First-principles data

* Sr3Bi5 in Fdd2, no. 43: r2SCAN cell volume (Z = 8) 2323 Å³
* Ag2CaBr4 in C2/m, no. 12: r2SCAN unit-cell volume (Z = 2) 421.6 Å³
* Cs2LiNp3S8 in P1, no. 1: r²SCAN+rVV10 volume of the unit cell (14 atoms) 446.2 Å³
* Mo3Co3Ge2Si2 in Pm, no. 6: r2SCAN cell volume V (10 atoms) 139.1 Å³
* Mo2S2TeSe in Imm2, no. 44: PET-MAD-S 1.6 (machine-learned potential) unit cell volume 502.4 Å³, number of formula units Z 4
* TlAlZr2O6 in Amm2, no. 38: PBE unit cell volume 369.6 Å³, number of atoms in the cell 20
* Ti4NiZn in P4/mmm, no. 123: SevenNet-0 (machine-learned potential) (remark: doubtful: it relaxed to a cell whose proportions differ from the given one's by over 8%) unit-cell volume 93.23 Å³, number of atoms in the cell 6
* MnTiTe2 in P-3m1, no. 164: r2SCAN cell volume (4 atoms) 96.60 Å³
* Ba4SbTe2Cl in I4/mmm, no. 139: MS1 conventional cell volume 688.9 Å³, number of atoms in the cell 16
* Ba2AlTaO6 in P4/mmm, no. 123: PET-OMat-S (machine-learned potential) unit-cell volume 132.4 Å³, number of formula units Z 1
* Sn6AsTe3S2 in C2/m, no. 12: PBEsol volume of the unit cell 647.5 Å³, number of formula units Z 2
* NiMn in Amm2: SevenNet-l3i5 (machine-learned potential) volume of the unit cell (Z = 2) 43.33 Å³